With r2SCAN+U, with Eu²⁺ and U = 5 eV, we obtain for trigonal Eu₂HIF₂ (P3̄m1) a r2SCAN+U bandgap with 4f electrons treated as valence of 3.36 eV.